DFT results

Calculations on monoclinic Cl5FK6 (C2/m, no. 12) with r2SCAN + SOC yield a valence split off energy of 0.11 eV, a valence spin splitting of 0.00 meV, a valence spin splitting coefficient α of 0.00 eV Å, a conduction spin splitting of 0.00 meV and a conduction spin splitting coefficient α of 0.00 eV Å.
With r2SCAN + SOC, we obtain for cubic BaNaO6WY (F-43m, no. 216) a valence split off energy of 0.017 eV, a valence spin splitting of 0.00 meV and a conduction spin splitting of 0.00 meV.
With r2SCAN + SOC, we obtain for tetragonal CdI4Li2 (I-4, no. 82) a valence split off energy of 0.93 eV, a valence spin splitting of 0.00 meV, a conduction spin splitting of 0.00 meV and a conduction spin splitting coefficient α of 0.09 eV Å.
Calculations on cubic Br3SbSr3 (Pm-3m, no. 221) with r2SCAN + SOC yield a valence split off energy of 0.49 eV, a valence spin splitting of 0.00 meV, a valence spin splitting coefficient α of 0.00 eV Å, a conduction split off energy of 0.005 eV and a conduction spin splitting of 0.00 meV.
Calculations on trigonal GaHNaP (P3m1, no. 156) with r2SCAN + SOC yield a valence split off energy of 0.085 eV, a valence spin splitting of 0.00 meV and a conduction spin splitting of 3 meV.